Computed values

formula; space group; functional; remark; result
S2I2; Aea2; r2SCAN; -; cell volume (16 atoms) 663.2 Å³
HfSiCSn; #156; PET-OMat-S (machine-learned potential); -; conventional cell volume (Z = 2) 145.6 Å³
K3NbSe2Te2; #42; PBEsol; -; "unit cell volume (Z = 4) 1116 Å³; volume per atom 34.88 Å³"
Sc2ZrGa; #123; r2SCAN; -; unit cell volume (Z = 1) 83.84 Å³
Ti2PdN; R-3m; r2SCAN+rVV10; -; "cell volume (hexagonal axes) 151.6 Å³; number of formula units Z 3"
Pt2Cu; #62; r2SCAN; -; conventional cell volume (12 atoms) 170.5 Å³
ZrTaC; #156; r2SCAN; -; "conventional cell volume (3 atoms) 45.93 Å³; volume per atom 15.31 Å³"
Ti4NiAu3; #123; r2SCAN; -; "volume of the unit cell (Z = 1) 127.1 Å³; volume per atom 15.88 Å³"
CoTe; P63/mmc; PBEsol; -; unit cell volume (4 atoms) 66.84 Å³
rock salt UN; -; RPBE; -; "conventional cell volume (8 atoms) 117.4 Å³; volume per atom 14.68 Å³"
InNHBr; #31; HSE06+D3; -; "cell volume V 125.8 Å³; number of atoms in the cell 8"
RbCd2BO3Br2; #155; SevenNet-l3i5 (machine-learned potential); -; "unit cell volume (hexagonal axes) 783.1 Å³; number of formula units Z 3"
TiPtAuCu; I-4m2; PET-MAD-S 1.6 (machine-learned potential); -; cell volume V (8 atoms) 118.9 Å³
SnGe3; #166; SOGGA; -; "unit cell volume (hexagonal axes) 608.6 Å³; number of atoms in the cell 24"
Fr3IBr2; P-3m1; r2SCAN+rVV10; -; "cell volume 318.2 Å³; number of atoms in the cell 6; volume per atom 53.03 Å³"
Cu2BrI; #160; PET-OMat-S (machine-learned potential); -; "unit cell volume (hexagonal axes) 307.3 Å³; number of atoms in the cell 12"
BiScSTe2; #160; LDA; -; "unit cell volume (hexagonal axes) 404.4 Å³; number of atoms in the cell 15; volume per atom 26.96 Å³"
Ba6RhAs2I3; #12; r2SCAN+rVV10; -; "unit cell volume 952.6 Å³; number of atoms in the cell 24; volume per atom 39.69 Å³"
Be2CuScTe4; #5; SevenNet-0+D3(BJ) (machine-learned potential); doubtful: it relaxed to a cell whose proportions differ from the given one's by over 8%; "volume of the unit cell 404.9 Å³; number of formula units Z 2; volume per atom 25.30 Å³"
Mo; #229; PBE; -; "volume of the unit cell (2 atoms) 31.54 Å³; volume per atom 15.77 Å³"
CsGdZnTe3; #63; HSE06; -; "unit cell volume (Z = 4) 907.9 Å³; volume per atom 37.83 Å³"
K2Pb2S3; C2/c; r2SCAN+rVV10; -; conventional cell volume (28 atoms) 879.8 Å³
MoCr2CoB3; #63; PBE; -; cell volume V (Z = 4) 259.0 Å³
Sr4Au; #87; r2SCAN; -; "cell volume 433.7 Å³; number of formula units Z 2"